Computed values

PtAg6Au5 (C2/m)
functional: DFT-r2SCAN
cell volume (Z = 2): 411.4 Å³

C14H9CuNO5 (P21)
functional: r2SCAN+rVV10
cell volume (Z = 2): 565.2 Å³

InSbSe (#8)
functional: rev-vdW-DF2
cell volume: 403.8 Å³
number of atoms in the cell: 12
volume per atom: 33.65 Å³

AsI3 (#148)
functional: DFT-PBEsol
remark: it relaxed far from the starting structure
cell volume (hexagonal axes): 877.9 Å³
number of formula units Z: 6

BeZn3N2O (#123)
functional: DFT-PBEsol
cell volume (Z = 1): 70.19 Å³

SrMn2N2 (P-3m1)
functional: DFT-PBE
cell volume (Z = 1): 66.00 Å³

Y4Ca3F18 (#217)
functional: DFT-r2SCAN
cell volume: 621.0 Å³
number of atoms in the cell: 50
volume per atom: 12.42 Å³

ZrHfSc6O2 (#8)
functional: MACE-MPA-0 (machine-learned potential)
cell volume: 381.6 Å³
number of formula units Z: 2
volume per atom: 19.08 Å³

PtBa4 (#221)
functional: r2SCAN+D3(BJ)-ATM
cell volume: 254.5 Å³
number of formula units Z: 1

LaGaO2 (R-3m)
functional: DFT-r2SCAN
cell volume (hexagonal axes): 429.4 Å³
number of atoms in the cell: 24

pyrite-type MnTe2 (Pa-3)
functional: r2SCAN+rVV10
cell volume: 336.8 Å³
number of atoms in the cell: 12
volume per atom: 28.07 Å³

CrNiKF6 (#216)
functional: r2SCAN+U+rVV10
cell volume: 477.0 Å³
number of atoms in the cell: 36

PbSnHf4As6 (#121)
functional: DFT-PBEsol
cell volume (Z = 2): 478.8 Å³
volume per atom: 19.95 Å³

Ag5Au3O8 (P-1)
functional: MACE-MPA-0 (machine-learned potential)
cell volume (Z = 1): 252.9 Å³

Al2SbP (#122)
functional: DFT-r2SCAN
cell volume: 826.5 Å³
number of formula units Z: 8
volume per atom: 25.83 Å³

Al3GaAs4 (#160)
functional: GFN1-xTB (tight binding)
cell volume (hexagonal axes): 534.1 Å³
number of formula units Z: 3